DFT results

1. Br6 Ce1 Cs1 K1 [P-31c]: HSE06 hybrid DFT calculated lowest direct bandgap 2.70 eV, calculated band gap with SOC 2.57 eV
2. Ga2 Mg1 N4 Si1 [I-42m], n-type carriers: HSE06 + SOC Seebeck coefficient α for a doping density of 1e+18/cm³ at 900 K -484 μV K⁻¹, Seebeck coefficient α for a doping density of 1e+19/cm³ at 900 K -289 μV K⁻¹, Seebeck coefficient α for a doping density of 1e+20/cm³ at 900 K -124 μV K⁻¹
3. Ge1 Rb2 Te5 [I4/mcm]: r2SCAN meta-GGA density ρ 4.92 g/cm^3, formation energy with respect to competing phases 14 meV atom⁻¹, cohesive energy of the solid 2.68 eV/atom
4. WGe2 on α-Ga2O3(0001): r²SCAN with HSE06 band edges (remark: this method failed its lab check) E$_c$ − E$_F$ at the interface 1.54 eV, E$_F$ − E$_v$ at the interface 3.08 eV
5. Pb5 S5 Se1 Sn1 [P3m1], (0001) biaxial strain, ε = +2.4%: r2SCAN meta-GGA min. optical phonon freq. at Γ (imag. as negative) -63.74 1/cm
6. Cr5 K1 S8 [C2/m]: r2SCAN meta-GGA magnetization M 0.00 μ_B/atom
7. Al1 Au6 In1 [C2/m]: r2SCAN meta-GGA Al quadrupolar coupling magnitude 12.5 MHz, highest NQR transition frequency for Al 3.62 MHz
8. Ca6Sn2NF [Fm-3m]: r2SCAN meta-GGA vibrational contribution to the free energy at 50 K 34 meV atom⁻¹, vibrational contribution to the free energy at 100 K 30 meV atom⁻¹, vibrational contribution to the free energy at 200 K 12 meV atom⁻¹, vibrational contribution to the free energy at 298 K -17 meV atom⁻¹, vibrational contribution to the free energy at 600 K -147 meV atom⁻¹, vibrational contribution to the free energy at 1000 K -379 meV atom⁻¹